Calculated properties

TiVC (R3m) by PBEsol+DMFT => electronic heat capacity coefficient γ 7.890 mJ/(mol K²)
Ta<sub>4</sub>Nb<sub>3</sub> (R-3m) by r²SCAN => energy above hull 9 meV/atom, cohesive energy 7.30 eV/atom, states at Fermi level 1.26 per eV per atom, unenhanced Sommerfeld coefficient 20.79 mJ/(mol K²), density 13.19 g/cm³, formation energy with spin-orbit coupling -0.001 eV/atom
SrRuO<sub>4</sub> (I4<sub>1</sub>/amd) by r²SCAN => vibrational entropy (50 K) 16.8 J/(mol K), vibrational entropy (100 K) 52.2 J/(mol K), vibrational entropy (200 K) 113.4 J/(mol K), vibrational entropy (298 K) 157.8 J/(mol K), vibrational entropy (600 K) 249.0 J/(mol K), vibrational entropy (1000 K) 321.6 J/(mol K)
Ti<sub>3</sub>Mn<sub>2</sub>Al (P4/mmm) by r²SCAN => energy above hull 38 meV/atom, cohesive energy 4.27 eV/atom, states at Fermi level 0.43 per eV per atom, unenhanced Sommerfeld coefficient 6.06 mJ/(mol K²), density 5.51 g/cm³
Sc<sub>2</sub>Co<sub>3</sub>Ga<sub>4</sub> (Fmmm) by r²SCAN => energy above hull 78 meV/atom, cohesive energy 4.12 eV/atom, states at Fermi level 0.40 per eV per atom, unenhanced Sommerfeld coefficient 8.46 mJ/(mol K²), density 6.74 g/cm³
KZnP (P6<sub>3</sub>/mmc) by r²SCAN => isochoric heat capacity (50 K) 23.7 J/(mol K), isochoric heat capacity (100 K) 47.7 J/(mol K), isochoric heat capacity (200 K) 64.5 J/(mol K), isochoric heat capacity (298 K) 69.6 J/(mol K), isochoric heat capacity (600 K) 73.5 J/(mol K), isochoric heat capacity (1000 K) 74.4 J/(mol K)
CaCuO<sub>2</sub> (Cmmm) by PBEsol+DMFT => electronic heat capacity coefficient γ 3.712 mJ/(mol K²)
VS<sub>3</sub>O<sub>9</sub> (Cc) by r²SCAN+U => isochoric heat capacity (50 K) 51 J/(mol K), isochoric heat capacity (100 K) 104 J/(mol K), isochoric heat capacity (200 K) 172 J/(mol K), isochoric heat capacity (298 K) 213 J/(mol K), isochoric heat capacity (600 K) 277 J/(mol K), isochoric heat capacity (1000 K) 304 J/(mol K)